{"formula": "Ag1 Bi1 Cu1 F6", "sg": "#15", "xc": "r2SCAN", "rate of change of the band gap with pressure [meV/GPa]": -35.3, "calculated volume deformation potential of the band gap aV [eV]": 1.10, "calculated logarithmic volume derivative of the minimum direct bandgap [eV]": 1.02, "normalized volume derivative of the magnetic moment, (V/M)(dM/dV)": 0.11, "B [GPa]": 31.2}
{"formula": "C1 Cs3 O8 V1", "sg": "#8", "case": "at 300 K", "xc": "r2SCAN", "phonon thermal conductivity in the b direction inside one 100 nm grain [W/m·K]": 0.47}